{"formula": "Ba3Ca2", "sg": "Cmcm", "xc": "r2SCAN", "elastic constant C11 [GPa]": 21.0, "elastic constant C12 [GPa]": 9.7, "elastic constant C13 [GPa]": 1.9, "elastic constant C22 [GPa]": 22.9, "elastic constant C23 [GPa]": 3.9, "elastic constant C33 [GPa]": 23.1}
{"formula": "magnesium gold gallium germanide Mg3AuGa3Ge2", "sg": "P-62m", "xc": "r2SCAN", "elastic constant C11 [GPa]": 122, "elastic constant C12 [GPa]": 51.2, "elastic constant C13 [GPa]": 43.0, "elastic constant C33 [GPa]": 142, "elastic constant C44 [GPa]": 19.7}
{"formula": "BaSr7Mn3Ti5O24", "sg": "Cm", "xc": "r2SCAN+U", "elastic constant C44 [GPa]": 126, "elastic constant C55 [GPa]": 126, "elastic constant C66 [GPa]": 114, "elastic constant C15 [GPa]": -2.1, "elastic constant C25 [GPa]": -1.2, "elastic constant C35 [GPa]": -0.7}
{"formula": "MgInAlS4", "sg": "I-4", "xc": "r2SCAN", "elastic constant C16 [GPa]": 0.9}
{"formula": "V4OF11", "sg": "P1", "xc": "r2SCAN+U", "elastic constant C44 [GPa]": 27.3, "elastic constant C55 [GPa]": 23.6, "elastic constant C66 [GPa]": 86.7, "elastic constant C14 [GPa]": 13.2, "elastic constant C15 [GPa]": -2.3, "elastic constant C16 [GPa]": 1.1}
{"formula": "Nb4PdIn", "sg": "Cmmm", "xc": "r2SCAN", "elastic constant C11 [GPa]": 227, "elastic constant C12 [GPa]": 119, "elastic constant C13 [GPa]": 145, "elastic constant C22 [GPa]": 274, "elastic constant C23 [GPa]": 103, "elastic constant C33 [GPa]": 245}
{"formula": "bismuth vanadium oxide Bi6VO12", "sg": "R-3", "xc": "r2SCAN", "elastic constant C11 [GPa]": 123, "elastic constant C12 [GPa]": 73.5, "elastic constant C13 [GPa]": 49.8, "elastic constant C33 [GPa]": 183, "elastic constant C44 [GPa]": 27.6, "elastic constant C14 [GPa]": 14.9}
{"formula": "Ti6IrBi intermetallic", "sg": "Pm-3", "xc": "r2SCAN", "elastic constant C11 [GPa]": 237, "elastic constant C12 [GPa]": 90.6, "elastic constant C44 [GPa]": 43.8}
{"formula": "dysprosium nickel phosphide DyNi2P2", "sg": "I4/mmm", "xc": "r2SCAN", "elastic constant C11 [GPa]": 289, "elastic constant C12 [GPa]": 73.6, "elastic constant C13 [GPa]": 113, "elastic constant C33 [GPa]": 262, "elastic constant C44 [GPa]": 116, "elastic constant C66 [GPa]": 66.9}
{"formula": "GeAsP", "sg": "P21", "xc": "r2SCAN+rVV10 and r2SCAN", "elastic constant C11 [GPa]": 109, "elastic constant C12 [GPa]": 29.7, "elastic constant C13 [GPa]": 21.8, "elastic constant C22 [GPa]": 110, "elastic constant C23 [GPa]": 21.8, "elastic constant C33 [GPa]": 25.5}
{"formula": "antimony trioxide", "sg": "C2/m", "xc": "r2SCAN+rVV10", "elastic constant C11 [GPa]": 39.3, "elastic constant C12 [GPa]": -0.9, "elastic constant C13 [GPa]": 6.1, "elastic constant C22 [GPa]": 176, "elastic constant C23 [GPa]": 17.5, "elastic constant C33 [GPa]": 50.4}
{"formula": "calcium platinum zinc phosphide Ca3Pt2Zn2P4", "sg": "P-3m1", "xc": "r2SCAN", "elastic constant C11 [GPa]": 187, "elastic constant C12 [GPa]": 89.4, "elastic constant C13 [GPa]": 43.0, "elastic constant C33 [GPa]": 123, "elastic constant C44 [GPa]": 35.4, "elastic constant C14 [GPa]": -3.8}
{"formula": "holmium aluminum silicide Ho2Al3Si2", "sg": "C2/m", "xc": "r2SCAN", "elastic constant C46 [GPa]": 1.3}
{"formula": "Rh2PtIn", "sg": "P4/mmm", "xc": "r2SCAN", "elastic constant C11 [GPa]": 295, "elastic constant C12 [GPa]": 161, "elastic constant C13 [GPa]": 191, "elastic constant C33 [GPa]": 269, "elastic constant C44 [GPa]": 120, "elastic constant C66 [GPa]": 94.3}
{"formula": "silver orthovanadate", "sg": "Pmn21", "xc": "r2SCAN", "remark": "elastically unstable", "elastic constant C11 [GPa]": 87.2, "elastic constant C12 [GPa]": 59.9, "elastic constant C13 [GPa]": 57.9, "elastic constant C22 [GPa]": 66.0, "elastic constant C23 [GPa]": 51.5, "elastic constant C33 [GPa]": 67.7}
{"formula": "La3Au2Sn2 intermetallic", "sg": "C2/m", "xc": "r2SCAN", "elastic constant C44 [GPa]": 37.6, "elastic constant C55 [GPa]": 25.4, "elastic constant C66 [GPa]": 23.5, "elastic constant C15 [GPa]": 1.6, "elastic constant C25 [GPa]": 6.7, "elastic constant C35 [GPa]": 14.2}